formula, space group, system, experimental value, functional, remark, calculated Eg [eV]
MgCuN, P42/mmc, -, -, sX-LDA, -, 1.0
SnCuHf, P63mc, -2% [1-100] uniaxial strain, -, r2SCAN, -, 0.0
ZrAl2Sr3O9, P-3m1, -, -, HSE06, -, 0.0
Bi2Au2LaK, P-3m1, -, -, HSE06, -, 0.0
Ta3Ba4LiO12, P63mc, -, -, revPBE+D3, -, 3.3
RhMgP, Pnma, -, -, r2SCAN, -, 0.0
BaSiP2, I-42d, -, -, r²SCAN+rVV10, -, 1.0
Al2CS, I-42d, -, -, GW (G₀W₀@r²SCAN), -, 3.0
Al3SrLiN4, P-1, r²SCAN-relaxed geometry, optical gap 4.7 eV, r²SCAN0, -, 5.2
BaNd2MnS5, I4/mcm, -, -, HSE06, 4f levels left out, 2.1
Si2N2O, Cmc21, +4.5% biaxial strain in the (001) plane, -, B1WC, -, 5.8
Ruddlesden–Popper Sr3Ti2O7, I4/mmm, -, band gap 3.2 eV (layered perovskite), HSE06, -, 3.4